Computed values

Al₃SiY₄ in Imm2 by r2SCAN => volume of the conventional unit cell 386.9 Å³, number of atoms in the cell 16
LaMgY₂ in P4/mmm by r2SCAN => unit-cell volume (4 atoms) 127.9 Å³
CaCuIn₅ in P4/mmm by r²SCAN+SOC => cell volume (Z = 1) 165.0 Å³
B1 BaSe by vdW-DF2 => cell volume 312.9 Å³, number of formula units Z 4, volume per atom 39.11 Å³
Fe₈In in I4/mmm by r²SCAN+rVV10 => unit cell volume 227.3 Å³, number of formula units Z 2
HfSe in P6̄m2 by SevenNet-0 (machine-learned potential) => volume of the unit cell (Z = 1) 39.19 Å³
C₃Lu₂Y₂ in I4̄ by r²SCAN+rVV10 => unit cell volume (28 atoms) 457.8 Å³, volume per atom 16.35 Å³
CuZn₅ in P4/mmm by r2SCAN => volume of the conventional unit cell (Z = 1) 81.93 Å³, volume per atom 13.65 Å³
CdSe₄Zn₃ in I4̄2m by r²SCAN+rVV10 => unit-cell volume 380.6 Å³, number of formula units Z 2
PtS₂Se₂Ti in P2/m by LDA => conventional cell volume (6 atoms) 114.4 Å³
ClIn₂P in R3̄m by PET-OMat-S (machine-learned potential) => cell volume V (hexagonal axes) 309.0 Å³, number of atoms in the cell 12, volume per atom 25.75 Å³
NaO₂Ru in R3̄m by PBE => cell volume (hexagonal axes, 12 atoms) 133.3 Å³
PtTe₄V in P2/m by r²SCAN+D3(BJ) => conventional cell volume 154.7 Å³, number of formula units Z 1
Fe₃Ge₂Sb in P6/mmm by PBE => cell volume (12 atoms) 183.7 Å³, volume per atom 15.31 Å³
Ca2SnGeS4 in P2/m by PBEsol => volume of the unit cell 178.6 Å³, number of formula units Z 1, volume per atom 22.33 Å³
Pb₂Pt in I4/mcm by PBE => unit-cell volume 294.8 Å³, number of formula units Z 4, volume per atom 24.57 Å³